cubic CdTe, substitutional Fe on the Cd site, optimal growth conditions for forming the defect / r2SCAN+rVV10 with HSE06 band edges / E_form at the VBM (q = +1): 0.08 eV / E_form at the VBM (q = 0): 0.49 eV / E_form at the VBM (q = -1): 2.09 eV
olivine-type Al₂MgS₄, substitutional Sc on the Mg site, optimal growth conditions for forming the defect / r2SCAN with HSE06 band edges (remark: further charges may be stable) / E_form at the VBM (q = +1): -2.51 eV / E_form at the VBM (q = -1): 4.80 eV